According to GGA-PBEsol, zircon-type LuPO4 (I41/amd) has a median energy of optical transitions of 11.02 eV. According to LDA, Cl6 In1 Na1 Rb2 (Fm-3m) has a median energy of optical transitions of 9.084 eV. According to GGA-PBEsol, Ag1 Cl6 Fr1 Ga1 K1 (F-43m) has a median energy of optical transitions of 7.857 eV, a VRH Poisson's ratio of 0.342, a longitudinal sound speed in the polycrystalline material of 3.481 km s⁻¹, a transverse elastic wave velocity in the polycrystal of 1.704 km s⁻¹ and a Debye characteristic temperature from elastic data of 193.0 K. According to r2SCAN+D3(BJ), F3 Sb1 (Ama2) has a median energy of optical transitions of 8.277 eV. According to DSH, CaGe2O5 (P-1) has a median energy of optical transitions of 13.31 eV. According to B3LYP, ordered CuInSe1.25S0.75 (Imm2) has a median energy of optical transitions of 5.577 eV. At the GGA-PBEsol level, Ag1 Ba1 Sb1 Sr1 (F-43m) (keeping the BaSrAgBi lattice) shows a median energy of optical transitions of 0.868 eV. According to HSEsol, H1 S1 Sc1 Se1 (Cmc2_1) (remark: doubtful: the result may have an error that comes from the set-up or the analysis) has a median energy of optical transitions of 5.942 eV. At the r²SCAN level, Ca2ZrTiO6 (P4/mmm) shows a median energy of optical transitions of 7.201 eV. According to evGW@r2SCAN, Sr2FeAsO6 (I4/m) (spins ferromagnetic) has a median energy of optical transitions of 12.10 eV. According to GGA-PBEsol, cubic Ag3PO4 has a median energy of optical transitions of 6.478 eV. At the r²SCAN level, InAl5SbAs5 (P3m1) (at 1 GPa) shows a median energy of optical transitions of 4.559 eV.